Calculated properties

With HSE06, we obtain for LuGaS2 (space group P6_3/mmc) a unit cell volume of 186.0 Å³ and a number of formula units Z of 2.

With rVV10, we obtain for ordered ReS0.5Se0.5Te (space group P-1) a unit cell volume (12 atoms) of 281.9 Å³.

With r2SCAN, we obtain for Mg3PtGa3Ge2 (space group P-62m) a unit cell volume of 158.2 Å³ and a number of atoms in the cell of 9.

With PBEsol, we obtain for Lu6As3Sb2Bi (space group C2/m) a unit cell volume of 594.0 Å³ and a number of formula units Z of 2.